| Formula | Space group | System | Method | Remark | Formation energy with Fermi level in mid gap [eV] |
|---|---|---|---|---|---|
| Be1 Mg1 O2 | Pna21 | Al_{Mg} defect, at the chemical potential limit most favorable to the defect | r2SCAN with HSE06 band edges | - | -1.28 |
| Cd3 Hg1 Se4 | P-43m | Se_{Hg} defect, at the chemical potential limit most favorable to the defect | r2SCAN+rVV10 with HSE06 band edges | - | 1.49 |
| Hf1 Na2 O7 Si2 | P-1 | H_{i} defect, at the chemical potential limit most favorable to the defect | r2SCAN with HSE06 band edges | - | 0.97 |
| Hf2 N2 Se1 | P63/mmc | Cr_{Hf} defect, at the chemical potential limit most favorable to the defect | r2SCAN with HSE06 band edges | - | 2.18 |
| Al1 Pd2 Sb1 Ti2 | I-42d | N_{Sb} defect, at the chemical potential limit most favorable to the defect | r2SCAN with HSE06 band edges | further charges may be stable | 5.87 |
| Bi3 In5 S12 | C2/m | H_{i} defect, at the chemical potential limit most favorable to the defect | r2SCAN with HSE06 band edges | further charges may be stable | 0.33 |
| Cu6 Se8 Sn1 W1 | F-43m | Nb_{W} defect, at the chemical potential limit most favorable to the defect | r2SCAN with HSE06 band edges | - | 0.44 |
| InSiTe3 | P-31m | As on Te's site, in the growth that favours it most | r2SCAN+rVV10 with HSE06 band edges | - | 0.79 |